Li₂Mo₃N₂S₄ [Cm, monoclinic] | r²SCAN | conventional cell volume (Z = 2): 314.8 Å³ | volume per atom: 14.31 Å³
CaAg₂WS₄ (calcium silver tungsten sulfide) [Imm2, orthorhombic] | r²SCAN | conventional cell volume (32 atoms): 704.0 Å³
MnFePtNi intermetallic [Pmmm, orthorhombic] | SevenNet-l3i5 (machine-learned potential) | conventional cell volume (4 atoms): 50.71 Å³
lutetium tantalate (LuTaO₄) [Imm2, orthorhombic] | PBEsol | conventional cell volume (Z = 8): 615.5 Å³
lithium orthoniobate (Li₃NbO₄) [I4/mmm, tetragonal] | B3PW91 | conventional cell volume (16 atoms): 144.4 Å³ | volume per atom: 9.028 Å³
BaSrSb (barium strontium antimonide) [I4/mmm, tetragonal] | r²SCAN | conventional cell volume: 492.8 Å³ | number of formula units Z: 4
cristobalite-like germanium diselenide [I4̄2d, tetragonal] | rVV10 | conventional cell volume (Z = 4): 331.5 Å³
Mg3Ir3Zn2B [P-62m] | r²SCAN | conventional cell volume (9 atoms): 122.8 Å³
Pb₂Si₃ (lead silicide) [R3̄m, rhombohedral] | LDA | conventional cell volume (hexagonal axes, 30 atoms): 775.0 Å³ | volume per atom: 25.83 Å³
Ta2W2Al [I4/mmm] | PET-OMat-S (machine-learned potential) | conventional cell volume (10 atoms): 168.2 Å³
RbLi₂Sb (rubidium lithium antimonide) [R3m, rhombohedral] | PBEsol | conventional cell volume (hexagonal axes, 12 atoms): 379.2 Å³
Sc2YInO6 [R3] | LDA | conventional cell volume (hexagonal axes): 366.1 Å³ | number of formula units Z: 3
Zr4IrTe3 [P-6m2] | r²SCAN | conventional cell volume (Z = 1): 188.4 Å³
AlTe [P-3m1] | PET-MAD-S 1.6+D3(BJ) (machine-learned potential) | conventional cell volume (4 atoms): 124.0 Å³
W4Ti2C3Si3 [P3m1] | PBEsol | conventional cell volume (Z = 1): 149.3 Å³ | volume per atom: 12.45 Å³
Ca₃Th₂PuN₆ (calcium thorium plutonium nitride) [C2/m, monoclinic] | r²SCAN | conventional cell volume (Z = 2): 390.7 Å³ | volume per atom: 16.28 Å³
Sr₂PdZn intermetallic [Amm2, orthorhombic] | r²SCAN+rVV10 | conventional cell volume: 230.3 Å³ | number of atoms in the cell: 8 | volume per atom: 28.79 Å³
AlB₃P₂As₂ [P3m1, trigonal] | r²SCAN | conventional cell volume (8 atoms): 117.1 Å³ | volume per atom: 14.64 Å³
Ti₂Te₃ (titanium telluride) [C2/m, monoclinic] | PET-OMat-S (machine-learned potential) | conventional cell volume: 497.5 Å³ | number of atoms in the cell: 20 | volume per atom: 24.88 Å³
MgZnGeO4 [Imma] | rigid-ion Morse (force field) | conventional cell volume (Z = 4): 289.7 Å³
GaPbTe (gallium lead telluride) [R3̄m, rhombohedral] | LDA | conventional cell volume (hexagonal axes): 552.4 Å³ | number of atoms in the cell: 18
W₂GeSi₃ [P4mm, tetragonal] | MACE-MPA-0 (machine-learned potential) | conventional cell volume (6 atoms): 83.38 Å³
AuAsO₄ [C2/c, monoclinic] | HSE06 | conventional cell volume (Z = 4): 383.3 Å³
Zn₂CdO₃ (zinc cadmium oxide) [Cmc2₁, orthorhombic] | LDA | conventional cell volume (24 atoms): 303.8 Å³